Computed values

Task: estimate the r2SCAN result for Nb9Ga4C6 (P-31m, no. 162).
Answer: unit cell volume (19 atoms) 300.6 Å³

Q: What does r2SCAN+rVV10 give for Na3AlTe3 (Pnma, no. 62)?
A: The unit cell volume is 818.2 Å³ and the number of formula units Z is 4.

Task: estimate the r2SCAN result for MgHfIr2 (Fm-3m, no. 225).
Answer: unit cell volume (16 atoms) 255.7 Å³ and volume per atom 15.98 Å³

Task: estimate the PET-OMat-S (machine-learned potential) result for TaAl (P4/mmm).
Answer: unit cell volume 33.61 Å³, number of atoms in the cell 2 and volume per atom 16.80 Å³

Task: estimate the r2SCAN result for ordered W0.5Mo0.5N2 (P63/mmc, no. 194).
Answer: unit cell volume 114.4 Å³ and number of atoms in the cell 12

Q: What does r2SCAN give for Na2Li2PdO4 (C2/m)?
A: The unit cell volume is 188.5 Å³, the number of formula units Z is 2 and the volume per atom is 10.47 Å³.

Q: What does r2SCAN give for UFe4Al8 (I4/mmm, no. 139) (remark: doubtful: the cell isn't fully relaxed)?
A: The unit cell volume is 379.6 Å³ and the number of atoms in the cell is 26.

Task: estimate the r2SCAN result for Ti2(CN2)N2 (I4/mmm, no. 139).
Answer: unit cell volume (Z = 2) 213.5 Å³

Task: estimate the r2SCAN result for RuFeO3 (Amm2, no. 38) (remark: not the ground state; doubtful).
Answer: unit cell volume 120.9 Å³ and number of atoms in the cell 10

Q: What does PBEsol give for HfVAg (P4/nmm, no. 129)?
A: The unit cell volume (Z = 2) is 101.1 Å³ and the volume per atom is 16.84 Å³.

Task: estimate the PBEsol result for Ga4NP3 (P-4m2, no. 115).
Answer: unit cell volume (Z = 1) 140.7 Å³

Q: What does r2SCAN+D4 give for MgHgSe2 (P3m1, no. 156)?
A: The unit cell volume is 110.5 Å³ and the number of formula units Z is 1.

Q: What does vdW-DF2 give for Cu3Ag3Sn2Sb2 (Pm)?
A: The unit cell volume (10 atoms) is 232.4 Å³.

Task: estimate the LDA result for MnFe3B4 (Pmm2, no. 25).
Answer: unit cell volume (8 atoms) 60.53 Å³

Q: What does PET-OMat (a learned potential that was trained on PBE), at its own relaxed structure and not DFT's give for Heusler Ru2TiSi?
A: The unit cell volume is 215.5 Å³ and the number of formula units Z is 4.

Task: estimate the SevenNet-0+D3(BJ) (machine-learned potential) result for LuSF (P4/nmm, no. 129).
Answer: unit cell volume 90.05 Å³, number of formula units Z 2 and volume per atom 15.01 Å³

Q: What does PBEsol give for Ti2N2O (Cmc21, no. 36)?
A: The unit cell volume is 325.8 Å³ and the number of atoms in the cell is 20.

Q: What does PBEsol give for Na4Ag2ICl5 (C2/m, no. 12)?
A: The unit cell volume is 546.5 Å³ and the number of formula units Z is 2.

Task: estimate the r2SCAN result for ordered K0.75Rb0.25Cl (Cmmm, no. 65).
Answer: unit cell volume 518.8 Å³ and number of atoms in the cell 16

Task: estimate the r2SCAN result for CuCd2As2O8 (P-1, no. 2).
Answer: unit cell volume (13 atoms) 177.3 Å³

Task: estimate the MACE-MPA-0+D3(BJ) (machine-learned potential) result for YNbO4 (I-4m2).
Answer: unit cell volume 181.5 Å³ and number of atoms in the cell 12

Task: estimate the PET-OMat-S (machine-learned potential) result for TaAl8 (I4/mmm).
Answer: unit cell volume (18 atoms) 298.4 Å³

Task: estimate the EAM (force field) result for Pd6AuCu (P4/mmm, no. 123).
Answer: unit cell volume 117.6 Å³ and number of atoms in the cell 8

Task: estimate the vdW-DF-C09 result for famatinite-type Cu3AsSe4.
Answer: unit cell volume (16 atoms) 354.1 Å³

Task: estimate the r2SCAN result for Ge2TeS (P4/mmm, no. 123).
Answer: unit cell volume 93.54 Å³ and number of formula units Z 1

Q: What does rev-vdW-DF2 give for TeMoN3F3 (Cm, no. 8)?
A: The unit cell volume (Z = 2) is 354.3 Å³.

Q: What does r2SCAN+U give for Rb3Mn2PaO8 (C2, no. 5)?
A: The unit cell volume (Z = 2) is 493.4 Å³.

Q: What does PBEsol give for HfMn2Al5 (I4/mmm, no. 139)?
A: The unit cell volume is 235.1 Å³, the number of atoms in the cell is 16 and the volume per atom is 14.69 Å³.

Q: What does PBEsol give for HfTaMoSi6 (P2, no. 3)?
A: The unit cell volume is 129.6 Å³ and the number of formula units Z is 1.

Task: estimate the r2SCAN+U result for SrCo2GeO6 (P-1).
Answer: unit cell volume (Z = 2) 245.8 Å³

Q: What does PBEsol give for Ti2MoWFe8 (P3m1, no. 156) (remark: doubtful)?
A: The unit cell volume is 140.9 Å³ and the number of formula units Z is 1.

Q: What does PBEsol give for TiNiSiH (P-6m2)?
A: The unit cell volume (Z = 1) is 41.68 Å³.